Simulation summary

monoclinic HfO2 (P21/c), In on Hf's site next to Nb on Hf's site
functional: r2SCAN
pairing energy for (In_Hf–Nb_Hf)^0 from In_Hf^- + Nb_Hf^+ (energy cost of separating the pair): 0.31 eV
pairing energy for (In_Hf–Nb_Hf)^- from In_Hf^- + Nb_Hf^0 (energy cost of separating the pair): 0.08 eV
pairing energy for (In_Hf–Nb_Hf)^2- from In_Hf^- + Nb_Hf^- (energy cost of separating the pair): -0.20 eV

CdI2-type vanadium(II) chloride
functional: r2SCAN+D3
spin moment per V atom: 2.42 μ_B